DFT results

We ran r2SCAN meta-GGA on Ti$_{2}$NbTc$_{2}$ in R$\bar{3}$m, no. 166 and found that its volume of the unit cell (hexagonal axes, Z = 3) is 234.5 Å³.